formula & symmetry & theory & binding energy of chains [meV/Å] & free chain's energy above the lowest solid [meV/Å] \\
\hline
orthorhombic silicon(IV) sulfide & Ibam, #72 & rev-vdW-DF2 & 116 & 128.3 \\